Ti3Ir3Al2 (R3m) / r²SCAN / Ir–Al nearest-neighbor distance: 2.60 Å / Ti–Ir nearest-neighbor distance: 2.65 Å / Ti–Ti nearest-neighbor distance: 2.67 Å
ScAuIn (P-62c) / r²SCAN / number of 3d electrons per scandium atom in filled states: 1.8 / occupied Sc 3d band centre relative to EF: -2.01 eV / number of 5d electrons per gold atom in filled states: 9.5 / occupied Au 5d band centre relative to EF: -5.31 eV / number of 5s electrons per indium atom in filled states: 1.2 / occupied In 5s band centre relative to EF: -6.13 eV
P63/mmc BaAgSb(10-12) on C2/c Y2SiO5(20-1) / r2SCAN+rVV10 / interfacial work of separation: 1.06 J m⁻² / shortest interatomic distance across the interface: 2.56 Å / interface dipole potential step ΔV: 0.80 eV
orthorhombic Ba2SiO4(0 1 1) / r²SCAN / E_surf: 0.84 J m⁻²
LaFeC2 (P41) / r²SCAN / C–C nearest-neighbor distance: 1.39 Å / Fe–C nearest-neighbor distance: 1.98 Å / La–C nearest-neighbor distance: 2.74 Å
La2Pt3Ga4Sn (P-4m2) / r²SCAN / crystal density: 10.3 g cm⁻³
Cu2Cd3Cl8 (C2/m) / r2SCAN+rVV10 / E_hull: 12 meV per atom / atomization energy per atom: 2.92 eV/atom / crystal density: 4.22 g cm⁻³
RbGeH3 (P21/m) / r²SCAN / number of 1s electrons per hydrogen atom in filled states: 1.1 / centroid of the occupied H 1s PDOS (E_VBM = 0): -4.13 eV
Y4Zr3O12 (P-1), Y_{i} defect / r2SCAN with HSE06 band edges (remark: further charges may be stable) / number of unpaired electrons per defect of charge +3: 0.00 / number of unpaired electrons per defect of charge +2: 1 / number of unpaired electrons per defect of charge +1: 0.00
Hg2GeSiAs4(1 1 0) (I-4), terminated by As over HgSi and, on the other side, terminated by As over HgGe / r2SCAN+rVV10 / average surface energy of the two slab faces: 0.65 J m⁻² / mean tensile surface stress averaged over in-plane directions: 0.8 N/m
CoO (R-3m), at 300 K / r2SCAN+U / frequency at which the normalised accumulated lattice thermal conductivity for 100 nm crystallites reaches 50%: 157 cm-1 / frequency at which the normalised accumulated lattice thermal conductivity for 100 nm crystallites reaches 90%: 318 cm-1
Ibam SiS2 (100)/F-43m AgI (111)B heterojunction / r2SCAN+rVV10 with HSE06 band edges / band offset VBM(SiS2) − VBM(AgI): -1.28 eV / band offset CBM(SiS2) − CBM(AgI): 0.323 eV
ZrTi2Pt9 (P4/mmm) / r²SCAN / volume-normalised absorption cross-section of a small spherical particle in water over 400–700 nm: 6.2 μm²/μm³ / volume-normalised absorption cross-section of a small spherical particle in water over 700–1350 nm: 2.2 μm²/μm³
ScZrTaO6 (P42nm), +0.75% shear strain between [001] and [110] / mBEEF / average electron effective mass: 1.64 m_0
Cs2HgF4 (I4/mmm) / r²SCAN / elastic constant C11: 55.6 GPa / elastic constant C12: 15.8 GPa / elastic constant C13: 25.9 GPa / elastic constant C33: 62.8 GPa / elastic constant C44: 7.4 GPa / elastic constant C66: 9.5 GPa
Sc2MoGa5 (I4mm) / r²SCAN / volume-normalised absorption cross-section of a small spherical particle in water over 400–700 nm: 10 μm²/μm³ / volume-normalised absorption cross-section of a small spherical particle in water over 700–1350 nm: 3.9 μm²/μm³